Computed values

Within r2SCAN+U, CoFe3(PO4)4 (space group No. 6) is found to have a B/G of 1.14, a speed of longitudinal sound waves of 5.99 km s⁻¹, a transverse elastic wave velocity v_t of 3.81 km s⁻¹, an average speed of sound of 4.19 km s⁻¹, a θ_D of 554 K and a minimum lattice contribution to the thermal conductivity of 1.5 W/m·K.
Within r2SCAN+rVV10, Rb2PtAs2S6 (space group P-3) is found to have an effective mass of conduction electrons within the a–b plane of 0.75 m₀ and an electron effective mass along c of 21 m₀.
YRhPt (space group Imma) was studied in r2SCAN, where its incompressibility equals 174 GPa.
the interface between NiSi2 and 3C-SiC(001) was studied in r2SCAN with HSE06 band edges (remark: this method failed its lab check), where its Schottky barrier height for electrons equals 0.63 eV and its Schottky barrier height for holes equals 1.59 eV. In experiments on NiSi2 on SiC (6H), the Schottky barrier for electrons is 0.4 eV (300 K, n-type, I-V).